Simulation summary

- Mn3Sn [P63/mmc, no. 194]: CHGNet 0.3.0 (machine-learned potential) volume of the conventional unit cell 113.5 Å³, number of formula units Z 2
- La6Al3Zn2Cd [Cmmm]: PET-MAD-S 1.6 (machine-learned potential) unit cell volume 663.4 Å³, number of atoms in the cell 24, volume per atom 27.64 Å³
- RbCdP [P-6m2]: rSCAN unit cell volume (Z = 1) 90.46 Å³
- PtTaTe4 [P2/m, no. 10]: rev-vdW-DF2 volume of the conventional unit cell 170.5 Å³, number of formula units Z 1
- Ag5Rh [P4/mmm, no. 123]: SevenNet-l3i5 (machine-learned potential) unit cell volume 103.8 Å³, number of formula units Z 1, volume per atom 17.30 Å³
- PtS2 [Pnnm]: MACE-MPA-0 (machine-learned potential) (remark: doubtful: it relaxed to a cell whose proportions differ from the given one's by over 8%) volume of the conventional unit cell 109.8 Å³, number of formula units Z 2
- K2CeSc2Se6 [C2/m]: r2SCAN+rVV10 cell volume V 638.7 Å³, number of formula units Z 2
- GeSn5 [Cm, no. 8]: DFT-PBE unit cell volume 840.3 Å³, number of formula units Z 4